DFT results

PET-OMAD-S (machine-learned potential) run on rhombohedral YB in R-3m finished: cell volume (hexagonal axes) = 199.2 Å³, number of formula units Z = 6, volume per atom = 16.60 Å³
PET-MAD-S 1.6+D3(BJ) (machine-learned potential) run on cubic PoO2 in Fm-3m finished: cell volume = 161.4 Å³, number of formula units Z = 4
r2SCAN meta-GGA run on orthorhombic Ti5W in Cmmm finished: cell volume (12 atoms) = 204.0 Å³
revPBE0+SOC run on MgHfF6 in R-3 finished: cell volume (hexagonal axes) = 389.3 Å³, number of formula units Z = 3
r2SCAN+D3(BJ)+SOC run on tetragonal Sr2ScAg3 in P4/mmm finished: cell volume = 150.3 Å³, number of formula units Z = 1
optB88-vdW run on Cu2ZnGeS2Se2 in Fmm2 finished: cell volume (32 atoms) = 677.2 Å³, volume per atom = 21.16 Å³
DFT (PBE) run on L21 MgNi2Sb finished: cell volume (16 atoms) = 236.6 Å³
r2SCAN meta-GGA run on tetragonal In4PAs3 in I-42m finished: cell volume = 444.5 Å³, number of formula units Z = 2, volume per atom = 27.78 Å³
DFT-LDA run on tetragonal CaY2GaO in P4/mmm finished: cell volume = 97.65 Å³, number of formula units Z = 1
PET-OMat-S (machine-learned potential) run on Ga4SbAs2P in P-42m finished: cell volume = 196.4 Å³, number of formula units Z = 1
DFT (PBEsol) run on CuAu-I-type MnPt finished: cell volume = 27.76 Å³, number of formula units Z = 1, volume per atom = 13.88 Å³
HSE06 hybrid DFT run on EuO in Fm-3m finished: cell volume = 134.5 Å³, number of atoms in the cell = 8
DFT (PBEsol) run on orthorhombic Cd2SO in Pmc21 finished: cell volume = 160.8 Å³, number of formula units Z = 2
SevenNet-l3i5 (machine-learned potential) run on orthorhombic Ti3Ir2NiInAl2 in Amm2 finished: cell volume (Z = 2) = 275.8 Å³
DFT (PBEsol) run on Hf3Co3Ge2Si in P-6 finished: cell volume = 129.9 Å³, number of formula units Z = 1, volume per atom = 14.43 Å³
DFT-LDA run on Mg2Zn4GeO8 in I4/mmm finished: cell volume (30 atoms) = 294.6 Å³
DFT (PBEsol) run on monoclinic In2HfCl2Br4 in C2/m finished: cell volume (18 atoms) = 533.4 Å³
MACE-MPA-0 (machine-learned potential) run on rhombohedral Zn2TaNb3N8 in R-3m finished: cell volume (hexagonal axes) = 508.3 Å³, number of formula units Z = 3, volume per atom = 12.10 Å³
r2SCAN meta-GGA run on hexagonal LaAuAs in P63/mmc finished: cell volume = 289.4 Å³, number of atoms in the cell = 12, volume per atom = 24.12 Å³
r2SCAN meta-GGA run on monoclinic Ag6W4S11 in P21/m finished: cell volume = 922.7 Å³, number of formula units Z = 2
LAK run on tetragonal HfTaAg in P4/nmm finished: cell volume (6 atoms) = 119.5 Å³
r2SCAN+rVV10 run on rhombohedral TiVO3 in R3c finished: cell volume (hexagonal axes, Z = 6) = 304.2 Å³, volume per atom = 10.14 Å³
DFT (PBEsol) run on tetragonal MnNiCu2 in I-4m2 finished: cell volume (8 atoms) = 91.23 Å³
r2SCAN meta-GGA run on rhombohedral Mn2SbBi in R-3m finished: cell volume (hexagonal axes, Z = 3) = 282.2 Å³
SCAN run on monoclinic HfSi2O6 in C2 finished: cell volume = 270.6 Å³, number of atoms in the cell = 18, volume per atom = 15.03 Å³
r2SCAN meta-GGA run on tetragonal NaBF4 in I41/a finished: cell volume (Z = 4) = 256.6 Å³
PET-MAD-S 1.6 (machine-learned potential) run on ZrSeS in P-4m2 finished: cell volume = 605.8 Å³, number of atoms in the cell = 24
r2SCAN+U run on cubic Ni4CoGeO8 in F-43m finished: cell volume = 555.0 Å³, number of atoms in the cell = 56, volume per atom = 9.910 Å³
PET-OMat-S (machine-learned potential) run on monoclinic ScGa4Al3N8 in Pm finished: cell volume = 186.9 Å³, number of atoms in the cell = 16, volume per atom = 11.68 Å³
DFT (PBEsol) run on tetragonal Fe5Co4 in I4/mmm finished: cell volume (18 atoms) = 197.5 Å³
r2SCAN meta-GGA run on rhombohedral LiYS2 in R-3m finished: cell volume (hexagonal axes) = 244.8 Å³, number of atoms in the cell = 12, volume per atom = 20.40 Å³
HSE06 hybrid DFT run on cubic Cu6Zn2N in Fm-3m finished: cell volume = 435.4 Å³, number of formula units Z = 4